{"formula": "InGa2AlN2P2", "sg": "Pm, #6", "xc": "r2SCAN meta-GGA", "excess enthalpy over a mechanical mixture of R3m Ga3AlN2P2 and R3m In3AlN2P2 [meV atom⁻¹]": -39.51}